Compound; Symmetry; Functional; Result
tetragonal Pd2ZnIn; P4/mmm; r²SCAN; "average Bader volume per Pd atom 17.8 Å3; average Bader volume per Zn atom 12.4 Å3; average Bader volume per In atom 15.2 Å3"
monoclinic TlYGeTe3; P21/m; r²SCAN+rVV10; "average Bader volume per Tl atom 31.1 Å3; average Bader volume per Y atom 16.2 Å3; average Bader volume per Ge atom 21.4 Å3; average Bader volume per Te atom 43.3 Å3"
tetragonal LiNbO3; P4mm; r²SCAN; "average Bader volume per Li atom 3.7 Å3; average Bader volume per Nb atom 9.3 Å3; average Bader volume per O atom 16.3 Å3"
tetragonal Zr3TiZn2; P4/mmm; r²SCAN; "average Bader volume per Zr atom 19.1 Å3; average Bader volume per Ti atom 16.9 Å3; average Bader volume per Zn atom 20.6 Å3"
tetragonal Cs4AmO5; I4; r²SCAN; "average Bader volume per Cs atom 34.4 Å3; average Bader volume per Am atom 16.2 Å3; average Bader volume per O atom 16.9 Å3"
pyrochlore In2Si2O7; -; r²SCAN; "average Bader volume per In atom 10.9 Å3; average Bader volume per Si atom 2.6 Å3; average Bader volume per O atom 11.1 Å3"
tetragonal Mg6NiCrO8; P4/mmm; r²SCAN+U; "average Bader volume per Mg atom 4.5 Å3; average Bader volume per Ni atom 8.6 Å3; average Bader volume per Cr atom 9.2 Å3; average Bader volume per O atom 13.3 Å3"
tetragonal Sr8AuSb5; I-4; r²SCAN+rVV10; "average Bader volume per Sr atom 21.6 Å3; average Bader volume per Au atom 45.2 Å3; average Bader volume per Sb atom 53.8 Å3"